Simulation summary

r2SCAN predicts that Eu2HFCl2 (P-4m2) (1 + 1 superlattice) has an E_form of -2.64 eV atom⁻¹. r2SCAN predicts that SrPdGe (I41md) has an E_form of -0.76 eV atom⁻¹. PET-OMat-S (machine-learned potential) gives HfCrNi6 (Pmm2) an E_form of -0.23 eV atom⁻¹. r2SCAN gives VWTa2C4 (#166) an E_form of -0.44 eV atom⁻¹. r2SCAN gives Mg4PdAu3Al2 (C2) an E_form of -0.53 eV atom⁻¹. r2SCAN predicts that cubic NiAs2 has an E_form of -0.26 eV atom⁻¹. r2SCAN+rVV10 gives InCrTe2 (#164) an E_form of -0.36 eV atom⁻¹. r2SCAN gives Zr4O5N2 (#1) an E_form of -3.13 eV atom⁻¹. LDA predicts that Fe2Co5Ni (I4/mmm) has an E_form of 0.01 eV atom⁻¹. PBEsol gives MnFe15 (#221) an E_form of 0.02 eV atom⁻¹. r2SCAN+U predicts that CsIn2PuCl6 (#5) has an E_form of -1.81 eV atom⁻¹. r2SCAN predicts that LaMgCuP2 (#156) has an E_form of -1.06 eV atom⁻¹. r2SCAN gives BeCN2 (#29) an E_form of -0.56 eV atom⁻¹. HSEsol gives Ba2V2Te2O11 (#11) an E_form of -2.26 eV atom⁻¹. r2SCAN predicts that K3UO2F5 (#88) has an E_form of -3.31 eV atom⁻¹. r2SCAN predicts that ScPdAs (P63mc) has an E_form of -1.14 eV atom⁻¹.